Q: What does PET-OMat-S (machine-learned potential) give for orthorhombic UCo2Ni2Sn in Imm2 ((100) in-plane biaxial strain of +3.6%)?
A: The volume is 14.8 Å³/atom.

Task: estimate the r²SCAN with HSE06 band edges result for a Ni atom occupying a Sb lattice site in cubic silver hexafluoroantimonate(V) in Ia-3 (remark: further charges may be stable).
Answer: zero phonon line (hole capture at charge -2) 2.46 eV, relaxation energy (hole capture at charge -2) 1.11 eV, mean phonon energy (hole capture at charge -2) 35 meV, lower bound on the Huang Rhys factor (hole capture at charge -2) 31.2 and emission peak if radiative (hole capture at charge -2) 1.36 eV

Q: What does r²SCAN+U give for monoclinic NiAuF6 in C2/c?
A: The energy above hull is 54 meV/atom, the density is 6.26 g/cm³ and the formation energy with spin-orbit coupling is -1.530 eV/atom.

Q: What does r²SCAN+rVV10 with HSE06 band edges give for Al on the Mg site in rhombohedral MgAl2Se4 in R-3m (growth conditions most conducive to defect formation) (remark: further charges may be stable)?
A: The formation energy with Fermi level in mid gap is -0.41 eV.

Task: estimate the HSE06 result for a Cl atom occupying an O lattice site in reidite (zirconium orthosilicate) (remark: further charges may be stable).
Answer: transition level above valence band (+1/0) 5.33 eV and transition level below conduction band (+1/0) 0.65 eV

Task: estimate the r2SCAN result for Pt6InSb in P4/mmm.
Answer: interband ε2 (3 eV) 20 and interband ε2 (5 eV) 7.4

Q: What does r2SCAN give for La4Ir3 in C2/m?
A: The colour CIELAB (L*) is 72, the colour CIELAB (a*) is -1, the colour CIELAB (b*) is 0.00 and the colour CIELAB (C*) is 1.

Task: estimate the r²SCAN+rVV10 result for SrCaMgP2 in Cmc21.
Answer: electron density of states mass 0.49 m_e, effective density of conduction states at 300 K 8.6e+18 per cm³, distance to the next conduction band 1.28 eV, hole mass 0.58 m_e, hole density of states mass 0.80 m_e and effective density of valence states at 300 K 1.8e+19 per cm³

Q: What does r²SCAN+rVV10 give for monolayer WS2 on Ru(10-10)?
A: The unrelaxed work of separation is 1.644 J/m², the spacing is 2.231 Å, the work function of the contact is 4.829 eV and the change of vacuum level on adding the sheet is -0.143 eV.

Q: What does r²SCAN+rVV10 shifted to the HSE06 gap give for tetragonal Cs2SeI4 in I4/mmm?
A: The refractive index at long wavelengths is 2.13, the electronic permittivity is 4.53, the refractive index at 589 nm is 2.35, the birefringence at long wavelengths is 0.598, the birefringence at 589 nm is 0.853 and the onset of direct absorption at 1 per μm is 2.94 eV.

Task: estimate the HSE06 result for a tetragonal Cu2MgSiS4(105) slab in I-42m (outermost layer S, subsurface Cu, Si, S and S, from the bulk band edges).
Answer: surface electron affinity 2.97 eV

Q: What does HSE06 give for monoclinic Zn2GeSiN4 in P21?
A: The theoretical band gap is 4.13 eV.

Q: What does HSE06 give for orthorhombic CaZn4O5 in Cmc21?
A: The energy of formation is -1.80 eV/atom.

Q: What does r²SCAN+rVV10 give for monoclinic La4Bi2AsP in P2/m?
A: The wavelength (dip in reflectance) is 610 nm and the reflectance (dip in reflectance) is 31 %.

Task: estimate the HSE12s result for trigonal SrCd2Bi2 in P-3m1.
Answer: density of states within about 0.2 eV of the Fermi level 0.031 states/eV per atom, shear modulus (Hill average) 17.88 GPa, Young's modulus (Hill average) 46.03 GPa, Poisson's ratio (Hill average) 0.287, longitudinal speed of sound in a polycrystal 2.847 km/s and transverse speed of sound in a polycrystal 1.556 km/s

Q: What does r²SCAN+U give for RbNa2Mn3(P2O7)2Cl in C2/c?
A: The mean electron mass is 0.49 m_e.